DFT results

We ran r2SCAN shifted to the HSE06 gap on Na2MgP2O7 (R32, no. 155) and found that its long-wavelength index of refraction is 1.50, its ion-clamped dielectric constant is 2.24, its RI at 589 nm is 1.51, its optical anisotropy Δn in the long-wavelength limit is 0.007, its optical anisotropy Δn (589 nm) is 0.008 and its reciprocal dispersive power is 78.
When substitutional F on the Se site (F_Se) in FeSbSe (P21/c, no. 14) (at the allowed chemical potentials that minimize its formation energy) is calculated with r2SCAN with HSE06 band edges, the formation energy with the Fermi level at midgap is 2.12 eV.
When cubic Laves phase TiCo2 (under +3.6% shear between [001] and [110]) is calculated with r²SCAN, the lowest optical-branch frequency at the BZ center (negative for an imaginary mode) is -34.57 1/cm.
We ran r²SCAN on HfFeB2 (Pnma, no. 62) and found that its magnetization M is 0.45 μB/atom.
We ran GGA-PBEsol on substitutional Ni on the Ti site (Ni_Ti) in CsCl-type TiRu (substituted fraction x = 1/16) and found that its DOS near E_F (about ±0.4 eV) is 0.442 states/eV per atom, its electron spin polarization in an energy window around E_F is -8.80 %, its total spin magnetic moment of the cell is 1.333 Bohr magnetons and its largest on-site spin moment is 0.604 Bohr magnetons.
We ran HSE on KCaRu2O8 (P-3m1, no. 164) and found that its calculated energy gap for one spin direction is 3.99 eV.
We ran r²SCAN on SrPd4Si4 (P42/nmc, no. 137) and found that its 450 nm reflectance is 50 %, its 550 nm reflectance is 55 %, its 633 nm reflectance is 53 % and its 650 nm reflectance is 52 %.
When C12H20CoN2O12 (C2/m, no. 12) (0.5 GPa) is calculated with r2SCAN+rVV10 (remark: doubtful: it relaxed to a cell whose proportions differ from the given one's by over 8%; without LO-TO splitting), the top zone-centre optical mode is 3530 1/cm.
When the Si0.46875Ge0.53125–Si heterointerface (substrate: Si(110)) is calculated with HSE06 + spin-orbit coupling, the conduction band offset ΔE_c (positive if lower in Si0.46875Ge0.53125) is -0.115 eV, the valence band offset ΔE_v (positive if lower in Si) is 0.574 eV, the calculated band gap E_g of Si0.46875Ge0.53125 is 0.663 eV and the calculated band gap E_g of Si is 1.123 eV.
When Ca2Pt8P (Amm2, no. 38) is calculated with r²SCAN, the modulus of rigidity (G) is 61 GPa and the E-modulus is 164 GPa.
When amorphous Ta89Hf11 oxide is calculated with r2SCAN+rVV10 (remark: a learned potential made the glass), the site-averaged Hf Born charge is 5.26 e, the site-averaged O Born charge is -2.47 e and the site-averaged Ta Born charge is 6.14 e.
When LiMgPaS4 (Imma, no. 74) is calculated with r2SCAN shifted to the HSE06 gap, the real part of the refractive index for E ∥ a at 589 nm is 2.31, the index of refraction for b-polarized light (589 nm) is 2.52 and the index of refraction for c-polarized light (589 nm) is 2.52.
When a HfNI/ZrS3 heterobilayer is calculated with r2SCAN+rVV10, the adhesion energy is 16.05 meV/Å², the d_interlayer is 3.592 angstrom and the interface dipole potential step is -0.024 eV.
We ran HSE06 + spin-orbit coupling on BaScSe2F (P4/mmm) and found that its intrinsic S_aa(900 K) is -162 μV/K.
When Ca2LaAl9 (R-3m, no. 166) is calculated with r²SCAN, the 11 component of the elastic stiffness tensor in Voigt notation is 123 GPa, the 12 component of the elastic stiffness tensor in Voigt notation is 40.1 GPa, the 13 component of the elastic stiffness tensor in Voigt notation is 37.9 GPa, the 33 component of the elastic stiffness tensor in Voigt notation is 137 GPa, the 44 component of the elastic stiffness tensor in Voigt notation is 40.8 GPa and the 14 component of the elastic stiffness tensor in Voigt notation is -7.8 GPa.
We ran GGA-PBEsol on Ni6ZnIn (P-6m2) (spins ferromagnetic) and found that its formation enthalpy is -0.08 eV atom⁻¹.
When substitutional In on the Cd site (In_Cd) in CdBeS2 (I-42d, no. 122) (at the allowed chemical potentials that minimize its formation energy) is calculated with r2SCAN with HSE06 band edges, the formation energy at the VBM for charge state +1 is -1.70 eV and the formation energy at the VBM for charge state -1 is 4.33 eV.
We ran r²SCAN on LaYAg2As4 (P4mm, no. 99) and found that its calculated energy gap is 0.00 eV.
When MoAl3 (C2/m, no. 12) is calculated with r²SCAN, the 450 nm reflectance is 52 %, the 550 nm reflectance is 51 %, the 633 nm reflectance is 50 % and the 650 nm reflectance is 50 %.
We ran r²SCAN on KCuZnF6 (Imma, no. 74) and found that its largest local spin moment inside an integration sphere is 1.17 Bohr magnetons and its total energy of the lowest non-AM ordering minus that of the lowest AM ordering is -1.8 meV per magnetic atom.
When AgBrCl (P21/m, no. 11) (+2% [010] uniaxial strain, lateral dimensions fixed) is calculated with vdW-DF-C09, the DOS near E_F (about ±0.2 eV) is 0.833 states/eV per atom, the strain-induced change in total energy is 2.399 meV per atom and the uniaxial tensile stress (negative in compression) is 1.110 GPa.
We ran r²SCAN on ordered CaSe0.25S0.75 (P2/c, no. 13) (at a temperature of 300 K) and found that its frequency ω at which the normalized cumulative κ_L reaches 50% is 69 1/cm and its frequency ω at which the normalized cumulative κ_L reaches 90% is 170 1/cm.
When Mg2RhIrO8 (Cmmm) (at 300 K) is calculated with r²SCAN, the frequency ω at which the normalized cumulative κ_L reaches 50% is 91 1/cm and the frequency ω at which the normalized cumulative κ_L reaches 90% is 208 1/cm.
We ran r²SCAN on LaZnIn2 (Cmcm, no. 63) and found that its Drude plasma frequency is 2.45 eV, its square root of the mean-square Fermi velocity is 4.16 ×10⁵ m/s, its resistivity–mean free path product (ρλ) is 38.1 ×10⁻¹⁶ Ω m², its lowest plasma frequency ω_p is 2.15 eV, its largest principal plasma frequency is 2.64 eV and its resistivity × MFP along the best axis is 34.6 ×10⁻¹⁶ Ω m².
We ran r2SCAN+rVV10 on Na2ScCl5 (Cmcm) and found that its effective hole mass along the crystallographic c axis is 1.5 mₑ, its hole effective mass along the b axis is 3.0 mₑ and its m_h* along a is 19 mₑ.
When Pd2Cu3Zn4 (C2/m, no. 12) is calculated with r²SCAN, the N(E_F) is 0.25 per eV per atom.
When the (11-20) surface of GdPdCd (P-62m) is calculated with r²SCAN, the surface formation energy is 1.12 J m⁻².
When Ni9ZnAs2 (P4/mmm, no. 123) is calculated with GGA-PBEsol, the formation enthalpy is -0.21 eV atom⁻¹.
We ran r²SCAN on a (100)-oriented surface of Na2PtSe2 (Cmc21, no. 36) (3.7 Å slab) and found that its valence band maximum below the vacuum level is 4.24 eV.
When Pt3In8Ga (Pm-3m) is calculated with r²SCAN, the ε_2^inter(0.5 eV) is 119, the ε_2^inter(0.75 eV) is 58, the ε_2^inter(1 eV) is 31, the ε_2^inter(1.25 eV) is 20, the ε_2^inter(1.5 eV) is 17 and the ε_2^inter(2 eV) is 21.
When LaPdAgAl2 (P4/nmm, no. 129) is calculated with r²SCAN, the calculated energy gap is 0.00 eV.
We ran HSE on NbW3 (Immm, no. 71) (2 GPa) and found that its lowest optical-branch frequency at the BZ center (negative for an imaginary mode) is 159.7 1/cm.